DFT results

AlCo8Ta3 (space group P3m1) was studied in DFT (r2SCAN), where its EFG Vzz (Al) equals 0.11 ×10²¹ V/m², its electric field gradient asymmetry η at the aluminum nucleus equals 0.00, its magnitude of e²qQ/h at the Al site equals 0.376 MHz and its highest Al NQR frequency equals 0.113 MHz.
Within DFT (r2SCAN), CaMg3Au2 (space group Pmc21) is found to have an EFG Vzz (Ca) of 0.99 ×10²¹ V/m², an electric field gradient asymmetry η at the calcium nucleus of 0.17, a magnitude of e²qQ/h at the Ca site of 0.980 MHz and a highest Ca NQR frequency of 0.209 MHz.
Within DFT (r2SCAN), CuGe3Se4 (space group Pmn21) is found to have an EFG Vzz (Cu) of -2.74 ×10²¹ V/m², an electric field gradient asymmetry η at the copper nucleus of 0.05, a magnitude of e²qQ/h at the Cu site of 14.6 MHz and a highest Cu NQR frequency of 7.30 MHz.
Al2CuBr8 (space group C2/m) was studied in r2SCAN+U+rVV10, where its EFG Vzz (Cu) equals -12.5 ×10²¹ V/m², its electric field gradient asymmetry η at the copper nucleus equals 0.03, its magnitude of e²qQ/h at the Cu site equals 66.5 MHz, its highest Cu NQR frequency equals 33.3 MHz, its EFG Vzz (Al) equals 1.92 ×10²¹ V/m² and its electric field gradient asymmetry η at the aluminum nucleus equals 0.66.
Within DFT (r2SCAN), L10 CuNi is found to have an EFG Vzz (Ni) of -1.82 ×10²¹ V/m², an electric field gradient asymmetry η at the nickel nucleus of 0.00, a magnitude of e²qQ/h at the Ni site of 7.14 MHz, a highest Ni NQR frequency of 3.57 MHz, an EFG Vzz (Cu) of -0.76 ×10²¹ V/m² and an electric field gradient asymmetry η at the copper nucleus of 0.00.
Within DFT (r2SCAN), Rh4RuY5 (space group P4/mmm) is found to have an EFG Vzz (Ru) of 2.80 ×10²¹ V/m², an electric field gradient asymmetry η at the ruthenium nucleus of 0.00, a magnitude of e²qQ/h at the Ru site of 31.1 MHz and a highest Ru NQR frequency of 9.33 MHz.
Within DFT (r2SCAN), Lu2GeO5 (space group P21/c) is found to have an EFG Vzz (Ge) of 8.49 ×10²¹ V/m², an electric field gradient asymmetry η at the germanium nucleus of 0.70, a magnitude of e²qQ/h at the Ge site of 40.2 MHz and a highest Ge NQR frequency of 6.43 MHz.
ScBiS2 (space group P2/c) was studied in r2SCAN+rVV10, where its EFG Vzz (Bi) equals 78.8 ×10²¹ V/m², its electric field gradient asymmetry η at the bismuth nucleus equals 0.01, its magnitude of e²qQ/h at the Bi site equals 804 MHz, its highest Bi NQR frequency equals 134 MHz, its EFG Vzz (Sc) equals -0.53 ×10²¹ V/m² and its electric field gradient asymmetry η at the scandium nucleus equals 0.00.
Within DFT (r2SCAN), SnAgCa2 (space group P4/mmm) is found to have an EFG Vzz (Sn) of 16.0 ×10²¹ V/m² and an electric field gradient asymmetry η at the tin nucleus of 0.00.
Mg2Y (space group Pnma) was studied in DFT (r2SCAN), where its EFG Vzz (Y) equals -2.43 ×10²¹ V/m² and its electric field gradient asymmetry η at the yttrium nucleus equals 0.74.
Within DFT (r2SCAN), Sn2ZnPdSr (space group P4/nmm) is found to have an EFG Vzz (Sr) of 3.75 ×10²¹ V/m², an electric field gradient asymmetry η at the strontium nucleus of 0.00, a magnitude of e²qQ/h at the Sr site of 27.7 MHz, a highest Sr NQR frequency of 4.61 MHz, an EFG Vzz (Pd) of -3.29 ×10²¹ V/m² and an electric field gradient asymmetry η at the palladium nucleus of 0.00.
RhCoNb (space group Cmcm) was studied in DFT (r2SCAN), where its EFG Vzz (Nb) equals -2.30 ×10²¹ V/m², its electric field gradient asymmetry η at the niobium nucleus equals 0.43, its magnitude of e²qQ/h at the Nb site equals 17.8 MHz, its highest Nb NQR frequency equals 2.92 MHz, its EFG Vzz (Co) equals -0.58 ×10²¹ V/m² and its electric field gradient asymmetry η at the cobalt nucleus equals 0.70.
Within r2SCAN+rVV10, C4H6CdN8S2 (space group P21/c) is found to have an EFG Vzz (Cd) of -2.81 ×10²¹ V/m², an electric field gradient asymmetry η at the cadmium nucleus of 0.63, an EFG Vzz (S) of 22.2 ×10²¹ V/m², an electric field gradient asymmetry η at the sulfur nucleus of 0.66, a magnitude of e²qQ/h at the S site of 37.2 MHz and a highest S NQR frequency of 19.9 MHz.
Within DFT (r2SCAN), NbZr3N (space group Pm-3m) is found to have an EFG Vzz (Zr) of -12.6 ×10²¹ V/m², an electric field gradient asymmetry η at the zirconium nucleus of 0.00, a magnitude of e²qQ/h at the Zr site of 53.7 MHz, a highest Zr NQR frequency of 16.1 MHz, an EFG Vzz (Nb) of 0.00 ×10²¹ V/m² and an EFG Vzz (N) of 0.00 ×10²¹ V/m².
CsCuCdS2 (space group Cmme) was studied in r2SCAN+rVV10, where its EFG Vzz (Cs) equals 4.70 ×10²¹ V/m², its electric field gradient asymmetry η at the cesium nucleus equals 0.24, its magnitude of e²qQ/h at the Cs site equals 0.389 MHz, its highest Cs NQR frequency equals 0.083 MHz, its EFG Vzz (Cu) equals -11.3 ×10²¹ V/m² and its electric field gradient asymmetry η at the copper nucleus equals 0.32.
VNiB2 (space group Pnma) was studied in DFT (r2SCAN), where its EFG Vzz (V) equals 0.95 ×10²¹ V/m², its electric field gradient asymmetry η at the vanadium nucleus equals 0.94, its magnitude of e²qQ/h at the V site equals 1.19 MHz, its highest V NQR frequency equals 0.231 MHz, its EFG Vzz (Ni) equals 2.36 ×10²¹ V/m² and its electric field gradient asymmetry η at the nickel nucleus equals 0.57.
Within DFT (r2SCAN), Ir2Ti2Mg (space group P4/mbm) is found to have an EFG Vzz (Mg) of 3.09 ×10²¹ V/m², an electric field gradient asymmetry η at the magnesium nucleus of 0.00, a magnitude of e²qQ/h at the Mg site of 14.9 MHz, a highest Mg NQR frequency of 4.46 MHz, an EFG Vzz (Ti) of 4.37 ×10²¹ V/m² and an electric field gradient asymmetry η at the titanium nucleus of 0.38.
Within DFT (r2SCAN), Sc3Ag4Sn4 (space group Immm) is found to have an EFG Vzz (Ag) of -2.54 ×10²¹ V/m² and an electric field gradient asymmetry η at the silver nucleus of 0.25.
CrCu6O8 (space group Pm-3) was studied in r2SCAN+U, where its EFG Vzz (Cu) equals -3.06 ×10²¹ V/m², its electric field gradient asymmetry η at the copper nucleus equals 0.95, its magnitude of e²qQ/h at the Cu site equals 16.3 MHz, its highest Cu NQR frequency equals 9.27 MHz, its EFG Vzz (Cr) equals -0.82 ×10²¹ V/m² and its electric field gradient asymmetry η at the chromium nucleus equals 0.00.
HfLa6O12 (space group R-3) was studied in DFT (r2SCAN), where its EFG Vzz (La) equals 8.36 ×10²¹ V/m², its electric field gradient asymmetry η at the lanthanum nucleus equals 0.52, its magnitude of e²qQ/h at the La site equals 41.6 MHz, its highest La NQR frequency equals 8.68 MHz, its EFG Vzz (Hf) equals 26.6 ×10²¹ V/m² and its electric field gradient asymmetry η at the hafnium nucleus equals 0.00.
Al2Pd3Sc (space group P4/mmm) was studied in DFT (r2SCAN), where its EFG Vzz (Sc) equals -2.54 ×10²¹ V/m², its electric field gradient asymmetry η at the scandium nucleus equals 0.00, its magnitude of e²qQ/h at the Sc site equals 13.5 MHz, its highest Sc NQR frequency equals 2.90 MHz, its EFG Vzz (Al) equals 0.24 ×10²¹ V/m² and its electric field gradient asymmetry η at the aluminum nucleus equals 0.00.
PtLa (space group Cmcm) was studied in DFT (r2SCAN), where its EFG Vzz (La) equals 2.34 ×10²¹ V/m², its electric field gradient asymmetry η at the lanthanum nucleus equals 0.07, its magnitude of e²qQ/h at the La site equals 11.7 MHz and its highest La NQR frequency equals 2.50 MHz.
In7Pt2Zr (space group I4/mmm) was studied in DFT (r2SCAN), where its EFG Vzz (Zr) equals -2.15 ×10²¹ V/m², its electric field gradient asymmetry η at the zirconium nucleus equals 0.00, its magnitude of e²qQ/h at the Zr site equals 9.17 MHz and its highest Zr NQR frequency equals 2.75 MHz.
Within DFT (r2SCAN), FeLaN3 (space group P-1) is found to have an EFG Vzz (La) of 8.06 ×10²¹ V/m², an electric field gradient asymmetry η at the lanthanum nucleus of 0.71, a magnitude of e²qQ/h at the La site of 40.1 MHz, a highest La NQR frequency of 8.14 MHz, an EFG Vzz (Fe) of -6.40 ×10²¹ V/m² and an electric field gradient asymmetry η at the iron nucleus of 0.51.